compound, space group, method, hole effective mass in the ab plane [m0]
AlSiS, R-3m, r2SCAN+rVV10, 0.30